## orthorhombic ZnPt3O6 (space group Cmmm)
GW (G₀W₀@r²SCAN) results
calculated Eg (direct): 1.24 eV
Z(VBM): 0.72
QP renormalization factor Z_CBM: 0.76
calculated band gap in the presence of spin-orbit coupling: 1.08 eV
calculated direct gap Eg,dir with spin-orbit coupling included: 1.10 eV

## film of rhombohedral CuAlO2(01-12) on cubic HfO2(110)
r²SCAN+rVV10 with HSE06 band edges results
valence band discontinuity ΔEv (positive if higher in CuAlO2): 2.19 eV
conduction band discontinuity ΔEc (positive if higher in CuAlO2): 0.252 eV

## rock salt RbBr, Br diffusion via vacancies, q = +1
DFT-r2SCAN results
1NN hop barrier (d = 4.90 Å): 0.63 eV

## YCu5(11-21)/WSi2(101) junction
r²SCAN+rVV10 results
work of separation: 3.26 J/m²
minimum atom–atom distance between film and substrate: 2.28 Å
interfacial contact potential: -1.15 eV

## rhombohedral Ru2CoAl4 (space group R-3m), +2% uniaxial strain along [11-20]
PET-OMat-S (machine-learned potential) results
min. optical phonon freq. at Γ (imag. as negative): 83.97 cm-1

## monoclinic Sr8Ca2Mg (space group C2/m)
DFT-r2SCAN results
Fermi-surface rms average of vF: 2.06 ×10⁵ m/s
Drude plasma energy (maximum over directions): 1.49 eV

## monoclinic Co4Ni2Pt3 (space group C2/m)
DFT-r2SCAN results
ΔHf: -0.03 eV atom⁻¹

## tetragonal MnZn2CoSe4 (space group P-42m), -0.75% uniaxial strain along [001]
DFT-r2SCAN results
min. optical phonon freq. at Γ (imag. as negative): 64.91 cm-1

## Rh3SBr7 (space group P3m1)
r²SCAN+rVV10 results
distance to the convex hull: 25 meV atom⁻¹
cohesive energy (E_coh): 3.36 eV atom⁻¹
ρ_calc: 5.64 g cm⁻³

## tetragonal Y2AgZnAs2O2 (space group P-4m2), at 300 K
DFT-r2SCAN results
median group velocity of heat-carrying phonons along the direction of highest thermal conductivity: 2.0 km/s
median phonon lifetime (heat-carrying modes, κ_max direction): 1.1 ps

## tetragonal La2MgZn4Al3 (space group P-4m2)
DFT-r2SCAN results
absorption cross section per unit volume of a small sphere in water from 400 to 700 nm: 14 μm²/μm³
absorption cross section per unit volume of a small sphere in water from 700 to 1350 nm: 5.6 μm²/μm³

## hexagonal Mg13Ag3 (space group P-6m2)
DFT-r2SCAN results
remark: metallic, and in good metals electrons carry most of the heat
Pugh's ductility index (B/G): 1.62
P-wave velocity VP: 5.24 km/s
shear sound velocity: 3.05 km/s
vm: 3.38 km/s
ΘD: 368 K
lower limit of lattice thermal conductivity: 0.84 W/m·K

## CoTi2O2(PO4)2 (space group P21/c), at 300 K
r²SCAN+U results
κL along a: 5.1 W/m·K
κ_lat (b axis): 4.2 W/m·K
κ_lat (c axis): 4.5 W/m·K

## rhombohedral HgGa4P4Se (space group R3m)
strained cells' levels (r²SCAN, without spin-orbit coupling) results
electron DP constant: 7.0 eV

## tetragonal YCuSbO (space group P4/nmm)
DFT-r2SCAN results
DOS at the Fermi level (SOC included): 0.20 per eV per atom

## monoclinic Au2ZnGa8 (space group C2/m)
DFT-r2SCAN results
Vzz at the Zn nucleus: -4.06 ×10²¹ V/m²
(Vxx − Vyy)/Vzz at the Zn site: 0.45
unsigned quadrupole coupling constant (QCC) of Zn: 12.0 MHz
highest Zn NQR frequency: 3.47 MHz

## 4H-SiC (space group P63mc), Mg on Si's site next to a vacancy of Si
DFT-r2SCAN results
remark: Mg_Si–v_Si(-3) can rearrange into a lower defect; Mg_Si–v_Si can rearrange into a lower defect; v_Si can rearrange into a lower defect
binding energy ((Mg_Si-v_Si)′′′ formed from Mg_Si′′ + v_Si′, positive means attraction): -1.04 eV

## trigonal BaIrPtO6 (space group P312), -0.5% biaxial strain in the (0001) plane
DFT-PBEsol results
remark: doubtful
strain energy: 0.643 meV atom⁻¹
half-trace of the in-plane stress tensor (compression negative): -1.135 GPa

## tetragonal W2CoPt (space group I4/mmm)
DFT-r2SCAN results
unscreened Drude plasma frequency ħω_p: 5.31 eV
lowest principal unscreened plasma frequency: 4.00 eV
lowest plasmon energy: 15.56 eV
−Re(ε)/Im(ε) at a wavelength of 633 nm: 0.16
solar absorptance at zero transmittance: 35 %
fraction of daylight transmitted by a 10-nm-thick film: 17 %

## orthorhombic Ta4GaC2 (space group Cmcm)
DFT-r2SCAN results
ΔHf: -0.57 eV atom⁻¹

## Ti6Pt7Ga16 (space group Fm-3m)
DFT-r2SCAN results
average volume of titanium atoms by Bader partitioning: 12.3 Å³
average volume of platinum atoms by Bader partitioning: 22.4 Å³
average volume of gallium atoms by Bader partitioning: 14.2 Å³

## NiAl(110) on an orthorhombic perovskite-structured LaScO3(100) substrate
r²SCAN+rVV10 with HSE06 band edges results
electron barrier height: 2.28 eV

## orthorhombic Sc5Ge2Te2 (space group Cmce)
DFT-r2SCAN results
stiffness matrix element C44: 38.5 GPa
stiffness matrix element C55: 46.1 GPa
stiffness matrix element C66: 35.7 GPa

## RbTiCl4 (space group C2/c)
r²SCAN+U+rVV10 results
effective density of states for holes at T = 300 K: 1e+20 cm⁻³
valence-band separation Ev1 − Ev2 within the VBM spin channel: 0.02 eV
absolute energy difference between the majority- and minority-spin VBMs: 1.50 eV